Computed values

AMSET (r²SCAN's bands fitted to HSE06's, with spin-orbit coupling) predicts that MoSe2 (molybdenum diselenide) (space group P6_3/mmc) has a S (AMSET, p = 10¹⁹ cm⁻³, T = 300 K) of 309 uV/K and an inverse hole lifetime due to polar phonons in the impurity-free crystal at 300 K of 1.9 per ps.
AMSET (r²SCAN's bands fitted to HSE06's, with spin-orbit coupling) gives KTaN2 (potassium tantalum nitride) (space group I-42d) (temperature: 300, bands: hse06, carriers: holes, doping: 19) a S (AMSET, p = 10¹⁹ cm⁻³, T = 300 K) of 313 uV/K, an AMSET power factor S²σ at optimal hole doping at 300 K of 9.1 μW/(cm K²) and a peak p-type ZT at 300 K with an assumed lattice thermal conductivity of 0.22.